First-principles data

Q: What does r2SCAN give for hexagonal K3Ta3Si2O13 (No. 189)?
A: The 3p orbital population per K atom (occupied states) is 6.0, the normalized first moment of the occupied K 3p projected density of states about the VBM is -11.55 eV, the 5d orbital population per Ta atom (occupied states) is 2.3, the normalized first moment of the occupied Ta 5d projected density of states about the VBM is -3.67 eV, the 3p orbital population per Si atom (occupied states) is 0.9 and the normalized first moment of the occupied Si 3p projected density of states about the VBM is -4.53 eV.

Task: estimate the r2SCAN result for tetragonal Ti-Mn-Be compound Ti4MnBe3 (No. 123).
Answer: Ti–Mn nearest-neighbor distance 2.53 angstrom and Ti–Be nearest-neighbor distance 2.55 angstrom

Task: estimate the r2SCAN result for wurtzite-stannite CZTS ((010) plane strained biaxially by +2.4%).
Answer: calculated lowest direct band-gap energy E_dir 0.321 eV

Q: What does r2SCAN with spin–orbit coupling give for monoclinic Hf-Fe-In compound Hf4Fe2In5 (No. 10)?
A: The magnetic polarization J (spin only) is 0.09 T.

Q: What does r2SCAN give for MnFeOsIr (P21/m)?
A: The calculated E_g is 0.0 eV.

Q: What does r2SCAN+rVV10 give for In2O3(110) with a LuRh2(110) overlayer?
A: The shortest interatomic distance across the interface is 2.07 angstrom.

Q: What does r2SCAN give for monoclinic Ca-Au compound Ca3Au (No. 11)?
A: The mean Bader basin volume V_Bader of Ca is 26.4 Å^3 and the mean Bader basin volume V_Bader of Au is 56.0 Å^3.

Task: estimate the r2SCAN+U+rVV10 result for Tl2VBr2Cl4 (C2/m).
Answer: ΔE_hull 25 meV/atom, crystallographic density D_x 5.29 g/cc and E_form (SOC) -1.115 eV per atom

Q: What does OFR2 give for monoclinic MgHgZn2S4 (magnesium mercury zinc sulfide) (No. 8)?
A: The atomic volume is 22 Å3/atom.

Task: estimate the r2SCAN+rVV10 result for trigonal La2PbAt2 (No. 164).
Answer: ΔE_hull 0.0 meV/atom, crystallographic density D_x 7.14 g/cc, E_form (SOC) -1.168 eV per atom and Fermi-level DOS including spin-orbit effects 0.03 per eV per atom

Q: What does r2SCAN give for rhombohedral Rh-Ir-Pt compound RhIr2Pt (No. 160)?
A: The atomic volume is 14 Å3/atom.

Task: estimate the r2SCAN+rVV10 result for RbLaO2(0001) with a KLaO2(0001) overlayer.
Answer: interfacial work of separation 1.40 J m-2, shortest interatomic distance across the interface 2.89 angstrom and interface dipole -0.0348 eV